{"formula": "SiN1.333 glass", "case": "substitutional Ce impurity at the Si site", "xc": "HSE06 hybrid DFT", "remark": "this method missed its lab check in oxides; a learned potential made the glass; only 2 of 6 sites gave a value", "σ of the vertical level E − EV over sites, q = +1 → 0 [eV]": 0.31}
{"formula": "InGaZnO4 glass", "case": "substitutional Pt impurity at the In site", "xc": "HSE06 hybrid DFT", "remark": "this method missed its lab check; a learned potential made the glass; often inside a band", "σ of the vertical level E − EV over sites, q = 0 → -1 [eV]": 0.40}
{"formula": "Al2HfO5 glass", "case": "interstitial H atom", "xc": "HSE06 hybrid DFT", "remark": "this method missed its lab check; a learned potential made the glass", "σ of the vertical level E − EV over sites, q = -1 → 0 [eV]": 0.32}
{"formula": "In2O3 glass", "case": "substitutional W impurity at the In site", "xc": "HSE06 hybrid DFT", "remark": "this method missed its lab check; a learned potential made the glass; only 2 of 5 sites gave a value", "σ of the vertical level E − EV over sites, q = +2 → +3 [eV]": 0.27}
{"formula": "TiO2 glass", "case": "substitutional Mn impurity at the Ti site", "xc": "HSE06 hybrid DFT", "remark": "this method missed its lab check; a learned potential made the glass", "σ of the vertical level E − EV over sites, q = 0 → -1 [eV]": 0.16, "σ of the vertical level E − EV over sites, q = -1 → 0 [eV]": 0.29, "σ of the vertical level E − EV over sites, q = -2 → -1 [eV]": 0.43}
{"formula": "ZrO2 glass", "case": "substitutional Li impurity at the Zr site", "xc": "HSE06 hybrid DFT", "remark": "this method missed its lab check; a learned potential made the glass", "σ of the vertical level E − EV over sites, q = -2 → -3 [eV]": 0.18}
{"formula": "Al2O3 glass", "case": "substitutional N impurity at the O site", "xc": "HSE06 hybrid DFT", "remark": "this method missed its lab check; a learned potential made the glass", "σ of the vertical level E − EV over sites, q = 0 → -1 [eV]": 0.34, "σ of the vertical level E − EV over sites, q = -1 → 0 [eV]": 0.54}
{"formula": "SiO2 glass", "case": "substitutional Ni impurity at the Si site", "xc": "HSE06 hybrid DFT", "remark": "this method missed its lab check; a learned potential made the glass; HSE06 spreads holes too much in silica", "σ of the vertical level E − EV over sites, q = -1 → 0 [eV]": 0.06, "σ of the vertical level E − EV over sites, q = -1 → -2 [eV]": 0.10, "σ of the vertical level E − EV over sites, q = -2 → -1 [eV]": 0.06}
{"formula": "Al2MgO4 glass", "case": "native O interstitial", "xc": "HSE06 hybrid DFT", "remark": "this method missed its lab check; a learned potential made the glass", "σ of the vertical level E − EV over sites, q = +1 → 0 [eV]": 0.45, "σ of the vertical level E − EV over sites, q = -1 → -2 [eV]": 0.22}